{"formula": "D024 ZrPd3", "sg": "P6_3/mmc, No. 194", "xc": "r²SCAN", "interband ε2 (3 eV)": 25, "interband ε2 (5 eV)": 10}
{"formula": "CuAu4Zn5", "sg": "P4/mmm, No. 123", "xc": "r²SCAN", "interband ε2 (3 eV)": 11, "interband ε2 (5 eV)": 3.8}
{"formula": "Ca3Zn9In2", "sg": "Immm, No. 71", "xc": "r²SCAN", "interband ε2 (0.5 eV)": 83, "interband ε2 (0.75 eV)": 62, "interband ε2 (1 eV)": 48, "interband ε2 (1.25 eV)": 36, "interband ε2 (1.5 eV)": 30, "interband ε2 (2 eV)": 21}
{"formula": "Ba2Ag5In4", "sg": "Fmmm, No. 69", "xc": "r²SCAN", "interband ε2 (0.5 eV)": 48, "interband ε2 (0.75 eV)": 52, "interband ε2 (1 eV)": 41, "interband ε2 (1.25 eV)": 30, "interband ε2 (1.5 eV)": 25, "interband ε2 (2 eV)": 18}
{"formula": "La5Te5S", "sg": "C2/m, No. 12", "xc": "r2SCAN+rVV10", "interband ε2 (3 eV)": 4.3, "interband ε2 (5 eV)": 8.0}
{"formula": "Rh2NiAl", "sg": "P4/mmm, No. 123", "xc": "r²SCAN", "interband ε2 (3 eV)": 14, "interband ε2 (5 eV)": 5.5}
{"formula": "Rh2SbAs", "sg": "P2_1/m, No. 11", "xc": "r²SCAN", "interband ε2 (3 eV)": 14, "interband ε2 (5 eV)": 14}
{"formula": "Rh5Pd", "sg": "Cmmm", "xc": "r²SCAN", "interband ε2 (0.5 eV)": 222, "interband ε2 (0.75 eV)": 96, "interband ε2 (1 eV)": 67, "interband ε2 (1.25 eV)": 55, "interband ε2 (1.5 eV)": 45, "interband ε2 (2 eV)": 27}
{"formula": "Rh5Pt", "sg": "P4/mmm", "xc": "r²SCAN", "interband ε2 (0.5 eV)": 125, "interband ε2 (0.75 eV)": 73, "interband ε2 (1 eV)": 60, "interband ε2 (1.25 eV)": 51, "interband ε2 (1.5 eV)": 43, "interband ε2 (2 eV)": 29}
{"formula": "Sc2TiPt2In3", "sg": "Amm2, No. 38", "xc": "r²SCAN", "interband ε2 (0.5 eV)": 42, "interband ε2 (0.75 eV)": 36, "interband ε2 (1 eV)": 39, "interband ε2 (1.25 eV)": 40, "interband ε2 (1.5 eV)": 32, "interband ε2 (2 eV)": 25}
{"formula": "MgIn2Sn3", "sg": "Cmmm, No. 65", "xc": "r²SCAN", "interband ε2 (0.5 eV)": 87, "interband ε2 (0.75 eV)": 49, "interband ε2 (1 eV)": 55, "interband ε2 (1.25 eV)": 56, "interband ε2 (1.5 eV)": 52, "interband ε2 (2 eV)": 28}
{"formula": "MgWB4", "sg": "P6/mmm, No. 191", "xc": "r²SCAN", "interband ε2 (0.5 eV)": 27, "interband ε2 (0.75 eV)": 34, "interband ε2 (1 eV)": 36, "interband ε2 (1.25 eV)": 32, "interband ε2 (1.5 eV)": 27, "interband ε2 (2 eV)": 14}
{"formula": "Sr2LaCu9", "sg": "R-3m, No. 166", "xc": "r²SCAN", "interband ε2 (3 eV)": 8.5, "interband ε2 (5 eV)": 5.7}
{"formula": "Mn6CoNi", "sg": "P4/mmm, No. 123", "xc": "r²SCAN", "interband ε2 (3 eV)": 19, "interband ε2 (5 eV)": 7.3}
{"formula": "ZrRhGa5", "sg": "P4/mmm, No. 123", "xc": "r²SCAN", "interband ε2 (3 eV)": 17, "interband ε2 (5 eV)": 10}
{"formula": "Ir2Cu2Zn3", "sg": "P-1, No. 2", "xc": "r²SCAN", "interband ε2 (0.5 eV)": 84, "interband ε2 (0.75 eV)": 53, "interband ε2 (1 eV)": 38, "interband ε2 (1.25 eV)": 29, "interband ε2 (1.5 eV)": 25, "interband ε2 (2 eV)": 19}
{"formula": "CuAg4Au5", "sg": "P4/mmm, No. 123", "xc": "r²SCAN", "interband ε2 (3 eV)": 7.4, "interband ε2 (5 eV)": 4.6}
{"formula": "RhCuZn2", "sg": "I4/mmm, No. 139", "xc": "r²SCAN", "interband ε2 (0.5 eV)": 28, "interband ε2 (0.75 eV)": 28, "interband ε2 (1 eV)": 22, "interband ε2 (1.25 eV)": 16, "interband ε2 (1.5 eV)": 15, "interband ε2 (2 eV)": 12}
{"formula": "Hf4CuAlN2", "sg": "P-6m2, No. 187", "xc": "r²SCAN", "interband ε2 (0.5 eV)": 31, "interband ε2 (0.75 eV)": 27, "interband ε2 (1 eV)": 30, "interband ε2 (1.25 eV)": 40, "interband ε2 (1.5 eV)": 34, "interband ε2 (2 eV)": 13}
{"formula": "Ni5CuSi3", "sg": "P6_3/mcm, No. 193", "xc": "r²SCAN", "interband ε2 (3 eV)": 10, "interband ε2 (5 eV)": 8.9}
{"formula": "La2ZnSi", "sg": "Fm-3m, No. 225", "xc": "r²SCAN", "interband ε2 (3 eV)": 11, "interband ε2 (5 eV)": 5.4}
{"formula": "AgAuAl", "sg": "I4mm, No. 107", "xc": "r²SCAN", "interband ε2 (3 eV)": 11, "interband ε2 (5 eV)": 3.9}
{"formula": "CeNi9Si2", "sg": "I4_1/amd, No. 141", "xc": "r²SCAN", "interband ε2 (0.5 eV)": 77, "interband ε2 (0.75 eV)": 80, "interband ε2 (1 eV)": 66, "interband ε2 (1.25 eV)": 53, "interband ε2 (1.5 eV)": 42, "interband ε2 (2 eV)": 25}
{"formula": "CaYCu2Si4", "sg": "Amm2, No. 38", "xc": "r²SCAN", "interband ε2 (0.5 eV)": 54, "interband ε2 (0.75 eV)": 37, "interband ε2 (1 eV)": 27, "interband ε2 (1.25 eV)": 21, "interband ε2 (1.5 eV)": 17, "interband ε2 (2 eV)": 22}
{"formula": "NiBi3", "sg": "Im-3, No. 204", "xc": "r2SCAN+rVV10", "interband ε2 (0.5 eV)": 76, "interband ε2 (0.75 eV)": 67, "interband ε2 (1 eV)": 52, "interband ε2 (1.25 eV)": 45, "interband ε2 (1.5 eV)": 33, "interband ε2 (2 eV)": 23}
{"formula": "Sc2MgRh3", "sg": "P4/mmm, No. 123", "xc": "r²SCAN", "interband ε2 (3 eV)": 7.6, "interband ε2 (5 eV)": 13}
{"formula": "SrAu6Ge", "sg": "R-3m, No. 166", "xc": "r²SCAN", "interband ε2 (3 eV)": 9.6, "interband ε2 (5 eV)": 4.7}
{"formula": "La2RhIrGa4", "sg": "Amm2", "xc": "r²SCAN", "interband ε2 (3 eV)": 14, "interband ε2 (5 eV)": 8.0}
{"formula": "Ni2SnGe", "sg": "P-6m2, No. 187", "xc": "r²SCAN", "interband ε2 (0.5 eV)": 39, "interband ε2 (0.75 eV)": 33, "interband ε2 (1 eV)": 23, "interband ε2 (1.25 eV)": 15, "interband ε2 (1.5 eV)": 10, "interband ε2 (2 eV)": 16}
{"formula": "BaCd2SbP", "sg": "P3m1", "xc": "r2SCAN+rVV10", "interband ε2 (0.5 eV)": 1.5, "interband ε2 (0.75 eV)": 2.3, "interband ε2 (1 eV)": 1.9, "interband ε2 (1.25 eV)": 1.7, "interband ε2 (1.5 eV)": 2.2, "interband ε2 (2 eV)": 9.9}
{"formula": "YScAl", "sg": "Cmcm, No. 63", "xc": "r²SCAN", "interband ε2 (0.5 eV)": 26, "interband ε2 (0.75 eV)": 32, "interband ε2 (1 eV)": 17, "interband ε2 (1.25 eV)": 22, "interband ε2 (1.5 eV)": 26, "interband ε2 (2 eV)": 21}
{"formula": "SrLaIn6", "sg": "P4/mmm", "xc": "r²SCAN", "interband ε2 (3 eV)": 6.4, "interband ε2 (5 eV)": 4.9}